Computed values

Calculations on Ra2YSbO6 in Fm-3m with PBEsol yield a ΔHf of -2.70 eV atom⁻¹.
Calculations on CoNdSi in P4/nmm with r2SCAN yield a modulus of elasticity in shear of 42.0 GPa, a Young's modulus of 105 GPa, a lateral contraction ratio ν of 0.24, a crystal density of 6.72 g/cm3, a B of 62.7 GPa and a universal anisotropic index of 2.3.
Calculations on AgLaSrSi3 in Fmmm with r2SCAN yield an electric field gradient (EFG) Vzz at strontium nuclei of -1.20 ×10²¹ V/m², an EFG asymmetry parameter η at the Sr site of 0.45, a magnitude of the Sr quadrupole coupling constant of 8.87 MHz, a highest-frequency Sr NQR line of 1.45 MHz, an electric field gradient (EFG) Vzz at lanthanum nuclei of -1.39 ×10²¹ V/m² and an EFG asymmetry parameter η at the La site of 0.50.
Calculations on Pt4In5Hf in C2/m with PBEsol yield a bulk modulus B0 of 132 GPa.
Calculations on Cu3O4 in P21/c with r2SCAN yield a ΔHf of -0.67 eV atom⁻¹.
Calculations on YSi on Si(001), with segregated B with r2SCAN yield an interfacial energy σ of 1.00 J m⁻².
Calculations on ScBO3 (10-11) with a Si2N2O (110) overlayer with r²SCAN+rVV10 with HSE06 band edges yield a VBO (film relative to the substrate) of 0.97 eV and a CBO (film relative to the substrate) of 1.30 eV.
Calculations on TaTl5S4Cl2 in Amm2 with r²SCAN+rVV10 yield a conduction-band effective mass of 0.89 m_0.
Calculations on conduction-band electrons in erbium niobate in C2/c with HSE06 yield a peak thermoelectric power factor per relaxation time at room temperature of 18 ×10¹⁰ W/(m K² s), a peak thermoelectric power factor per relaxation time at 600 K of 38 ×10¹⁰ W/(m K² s) and a peak thermoelectric power factor per relaxation time at 900 K of 44 ×10¹⁰ W/(m K² s).
Calculations on HgCdTe2 (100) [zincblende (110)] grown on SrNiF6 (10-10) with r²SCAN+rVV10 yield a work of separation of 0.69 J m⁻², a smallest cross-interface atomic separation of 2.17 Å and an interface dipole Δ of -2.67 eV.
With r²SCAN+rVV10, we obtain for Ag16Hg7Sn8VSe32 in P1 (remark: the magnetic order is undecided) a maximum local moment m_max of 2.27 μ_B, a spontaneous magnetization of 0.02 T and an E(lowest non-FM order) − E(FM) of 0.0 meV per magnetic atom.
With r2SCAN, we obtain for ZrNa2Ge2O7 in P-1 a highest polar LO phonon frequency of 957 cm⁻¹.